Simulation summary

[r2SCAN+rVV10] Cs2PdCl4 in #64: net moment = 0.00 μB per formula unit